Computed values

Calculations on electrons in Ba2OI2 [Ibam] with HSE06 + SOC yield a Seebeck coefficient α for a doping density of 1e+18/cm³ at 300 K of -413 μV K⁻¹, a Seebeck coefficient α for a doping density of 1e+19/cm³ at 300 K of -221 μV K⁻¹ and a Seebeck coefficient α for a doping density of 1e+20/cm³ at 300 K of -72 μV K⁻¹.

Calculations on Rb2NiBr5 (rubidium nickel bromide) [I4mm] with PBE0-1/3 yield a calculated bandgap energy of 1.84 eV.

With r2SCAN+rVV10, we obtain for C14H16N2OS [P21] an abs(C_Q) for S of 25.3 MHz and a highest S NQR frequency of 13.0 MHz.

With r2SCAN+rVV10, we obtain for GaSe2 (gallium selenide) [P-1] (remark: has imaginary modes; without LO-TO splitting) a highest-frequency Γ mode without LO–TO splitting of 312 1/cm.

Calculations on Mn6(PO4)4·H2O [Cc] with r2SCAN+U yield an electron mass 10° off the [101] direction of 0.49 m_0, an effective electron mass in the b direction of 0.50 m_0 and an electron mass 17° off the [10−1] direction of 0.51 m_0.

With r2SCAN, we obtain for the (100) facet of BaAuAl2Ge (barium gold aluminum germanide) [I4mm] (13.3 Å thick layer) a mean NN distance of 2.749 Å, a z_max − z_min of the slab's atomic positions of 11.40 Å and a smallest interatomic separation of 2.536 Å.

Calculations on holes in Ag2P2O5F2 [C2/c] with r2SCAN + SOC (remark: The holes are so heavy that they may hop rather than move in bands, which the calculation assumes) yield a Seebeck coefficient α for a doping density of 1e+18/cm³ at 900 K of 837 μV K⁻¹, a Seebeck coefficient α for a doping density of 1e+19/cm³ at 900 K of 639 μV K⁻¹, a Seebeck coefficient α for a doping density of 1e+20/cm³ at 900 K of 440 μV K⁻¹ and a Seebeck coefficient α for a doping density of 1e+21/cm³ at 900 K of 242 μV K⁻¹.

With r2SCAN+U, we obtain for a random alloy of MgVAlO4 [I41/amd] a mean magnitude of m_s(V) inside atomic spheres of 1.52 μB.

Calculations on Zr6PdIn intermetallic [Pm-3] with r2SCAN yield a net magnetization of 0.05 μB/atom.

With r2SCAN, we obtain for Ca5Pt2Bi intermetallic [I4/mcm] a wavelength of the reflectance dip of 730 nm and a reflectivity at the dip wavelength of 32 %.

With r2SCAN+U shifted to the HSE06 gap, we obtain for Li2NiCo(PO4)2 [P21/m] a refractive index in the long-wavelength limit of 1.71, an ε_∞ of 2.92, a RI at 589 nm of 1.73, a birefringence Δn at long wavelengths of 0.015, a birefringence at a wavelength of 589 nm of 0.014 and an Abbe coefficient of 59.

Calculations on the (210) facet of LiSbF4 [P213] (terminated by F over Sb, from the bulk band edges) with HSE06 yield a surface ionization potential of 7.75 eV.

With r2SCAN with HSE06 band edges, we obtain for a N_i center in ordered In0.75Al0.25N [Cm] (atomic chemical potentials pinned by the products of host decomposition) a formation energy in the 0 charge state with the Fermi level at the valence band maximum of 2.96 eV.

Calculations on MgIn2Te4 [I-42m] with r2SCAN+rVV10 yield a DOS effective mass m_d* of the conduction band of 0.16 m_0, an electron effective density of states (Nc) at 300 K of 1.6e+18 cm⁻³, an energy separation to the next conduction band of 1.21 eV, an effective mass of holes of 0.56 m_0, a valence-band density-of-states effective mass of 1.5 m_0 and a N_v at 300 K of 4.6e+19 cm⁻³.

Calculations on interstitial Al in amorphous HfSiO4 (mean over sites) with HSE06 (remark: this method missed its lab check; a learned potential made the glass; only 3 of 6 sites gave a value) yield a vertical charge transition level above the VBM, charge +2 to +1 of 5.05 eV and a vertical CTL (+2 → +1) depth from the CBM of 0.86 eV.

With r2SCAN shifted to the HSE06 gap, we obtain for ThVO4Br [C2/m] a direct absorption edge (α = 1 μm⁻¹) of 3.69 eV, a calculated energy difference ΔE (absorption onset minus band gap) of 0.81 eV, a direct absorption edge (α = 10 μm⁻¹) of 4.33 eV, an α_dir(589 nm) of 0.00 per μm and a maximum theoretical PV efficiency for a 0.5-micrometer-thick absorber (direct absorption only) of 1.3 %.